With r2SCAN+rVV10, we obtain for tetragonal Sr3Ti2O7(001) with a tetragonal BaSrTi2O6(110) [perovskite (100)] overlayer an ideal work of separation of 2.94 J/m2, a shortest distance across the interface of 1.94 Å and an interface dipole (ID) of 2.90 eV.